{"formula": "KLiO", "sg": "C2/m, monoclinic", "xc": "HSE06 hybrid DFT", "cell volume (Z = 4) [Å³]": 191.3}
{"formula": "Hf3Ti3CN2", "sg": "P31m, trigonal", "xc": "r2SCAN meta-GGA", "cell volume (9 atoms) [Å³]": 128.4}
{"formula": "BeV2O4", "sg": "Pnma", "xc": "r2SCAN meta-GGA", "cell volume (Z = 4) [Å³]": 261.0}
{"formula": "thortveitite-type In2Ge2O7", "sg": "C2/m", "xc": "HSE06 hybrid DFT", "cell volume [Å³]": 285.1, "number of formula units Z": 2}